{"formula": "cubic ScMoCr4", "sg": "F-43m", "xc": "r2SCAN", "Sc 3d PDOS per atom integrated over occupied states": 1.8, "scandium 3d band centre (filled states only, Fermi level at zero) [eV]": -1.97, "Mo 4d PDOS per atom integrated over occupied states": 5.2, "molybdenum 4d band centre (filled states only, Fermi level at zero) [eV]": -2.25, "Cr 3d PDOS per atom integrated over occupied states": 5.2, "chromium 3d band centre (filled states only, Fermi level at zero) [eV]": -1.99}
{"formula": "Cr2O3", "sg": "R-3c", "xc": "r²SCAN+U", "mass density [g cm⁻³]": 5.20, "measured": "density 5.21 g/cm³ (corundum)"}
{"formula": "Sr2Rh3PdAs4", "sg": "P-4m2", "xc": "r2SCAN", "Sr 4d projected DOS at the Fermi level (states/eV per Sr atom)": 0.34, "Rh 4d projected DOS at the Fermi level (states/eV per Rh atom)": 0.79, "Pd 4d projected DOS at the Fermi level (states/eV per Pd atom)": 0.45, "As 4s projected DOS at the Fermi level (states/eV per As atom)": 0.054, "As 4p projected DOS at the Fermi level (states/eV per As atom)": 0.43}
{"formula": "monoclinic ZnSiPAs", "sg": "Cc", "xc": "MACE-MPA-0 (machine-learned potential)", "volume [Å^3/atom]": 20.8}
{"formula": "cubic Sc3HgN", "sg": "Pm-3m", "xc": "r2SCAN", "mass density [g cm⁻³]": 6.70, "energy relative to the most stable decomposition products [meV atom⁻¹]": -106, "energy of cohesion [eV per atom]": 4.71, "N(E_F) [per eV per atom]": 0.16}
{"formula": "Ho2Ni2Pb", "sg": "Cmmm", "xc": "r2SCAN", "elastic tensor component C11 [GPa]": 104, "elastic tensor component C12 [GPa]": 70.3, "elastic tensor component C13 [GPa]": 83.3, "elastic tensor component C22 [GPa]": 139, "elastic tensor component C23 [GPa]": 51.9, "elastic tensor component C33 [GPa]": 109}
{"formula": "orthorhombic SrI2", "sg": "Pnma", "xc": "HSE06", "calculated E_g^dir [eV]": 4.70, "calculated electronic band gap E_g with SOC included [eV]": 4.47, "calculated min. direct gap (incl. SOC) [eV]": 4.47}
{"formula": "monoclinic MgMn4Ta4Nb4O24", "sg": "P2", "xc": "r²SCAN+U", "calculated E_g^dir [eV]": 0.59, "calculated electronic band gap E_g with SOC included [eV]": 0.52}
{"formula": "argyrodite (Ag8GeS6)", "case": "Cl_S, site at 0.12 0.27 -0.01, multiplicity 4, Wyckoff letter a", "xc": "HSE06", "trap level E_t − E_v (+/0) [eV]": 1.52, "donor ionization energy (+/0) [eV]": 0.01}
{"formula": "GaN", "case": "Cd_Ga-F_i associate", "xc": "HSE06", "remark": "Cd_Ga–F_i can rearrange into a lower defect", "acceptor ionization energy (0/−) [eV]": 0.95, "trap depth E_c − E_t (0/−) [eV]": 2.25, "trap level E_t − E_v (−/2−) [eV]": 1.20, "trap depth E_c − E_t (−/2−) [eV]": 2.00}
{"formula": "orthorhombic CsDyZnTe3", "sg": "Cmcm", "xc": "B3LYP", "E_form [eV per atom]": -1.34}
{"formula": "monoclinic Cu3GeSeS3", "sg": "Cm", "xc": "r2SCAN", "worst-axis resistivity scaling figure of merit ρ_0 × λ [×10⁻¹⁶ Ω m²]": 22.8}